Compound  Symmetry  Functional  Result
cubic ZrCoIrZn  F-43m  DFT-r2SCAN  plasma frequency ω<sub>p</sub> 3.05 eV; root-mean-square Fermi velocity 3.90 ×10⁵ m/s; λ × ρ<sub>0</sub> 21.8 ×10⁻¹⁶ Ω m²
monoclinic Ba<sub>2</sub>MgReN<sub>4</sub>  P2<sub>1</sub>/m  DFT-r2SCAN  plasma frequency ω<sub>p</sub> 2.17 eV; root-mean-square Fermi velocity 2.61 ×10⁵ m/s; λ × ρ<sub>0</sub> 31.5 ×10⁻¹⁶ Ω m²; minimum plasma frequency 1.58 eV; max. plasma freq. 2.95 eV; product of bulk resistivity and mean free path (ρ<sub>0λ</sub>) along the optimal axis 18.5 ×10⁻¹⁶ Ω m²